First-principles data

1. AlMo3Si2ON8H3 (P3m1): r2SCAN+D4 density ρ 4.76 g/cm³, decomposition energy ΔE_d (compound minus competing phases) 22 meV atom⁻¹